{"formula": "ordered Ga0.5Al0.5P", "sg": "P2/m", "xc": "PET-OMat-S (machine-learned potential)", "unit cell volume [Å³]": 170.3, "number of atoms in the cell": 8, "volume per atom [Å³]": 21.29}
{"formula": "KLaHf2O6", "sg": "P4/mmm", "xc": "r2SCAN meta-GGA", "unit cell volume (10 atoms) [Å³]": 137.0, "volume per atom [Å³]": 13.70}
{"formula": "MgZn3Hg2Te6", "sg": "C2", "xc": "DFT (PBEsol)", "cell volume [Å³]": 741.4, "number of formula units Z": 2}
{"formula": "Ni4Pt5", "sg": "I4/mmm", "xc": "r2SCAN meta-GGA", "conventional cell volume [Å³]": 243.9, "number of atoms in the cell": 18}